Simulation summary

According to r²SCAN, Ga4SnO8 [C2/m] has a vibrational entropy (50 K) of 10 J/(mol K), a vibrational entropy (100 K) of 48 J/(mol K), a vibrational entropy (200 K) of 142 J/(mol K), a vibrational entropy (298 K) of 226 J/(mol K), a vibrational entropy (600 K) of 416 J/(mol K) and a vibrational entropy (1000 K) of 572 J/(mol K).

At the PBEsol+DMFT level, the (1 0 0) Co3Ni surface [I4/mmm] (7.0 Å thin film) shows an electronic heat capacity coefficient γ of 76.52 mJ/(mol K²).